Simulation summary

When LaCeBeN$_3$ (space group P2$_1$/m, no. 11) is calculated with r²SCAN, the density-of-states mass of conduction electrons is 1.1 m_0, the conduction band effective density of states N$_c$ at 300 K is 3.1e+19 cm^-3, the energy separation between the two lowest conduction bands is 0.33 eV, the hole effective mass is 1.3 m_0, the m$_h$* (DOS) is 3.1 m_0 and the VB effective density of states at 300 K is 1.4e+20 cm^-3.
When Sr$_2$LaRh$_4$Sn$_3$ (space group P$\bar{4}$m2, no. 115) is calculated with r²SCAN, the worst-axis ρ$_{0λ}$ is 180 ×10⁻¹⁶ Ω m².